According to LDA, Sb2 Se2 Sn1 Te2 in R3m, #160 has a unit-cell volume (hexagonal axes, 21 atoms) of 592.5 Å³ and a volume per atom of 28.22 Å³.
At the PET-OMat-S (machine-learned potential) level, Ir4Ru in I4/m shows a unit-cell volume of 143.4 Å³ and a number of atoms in the cell of 10.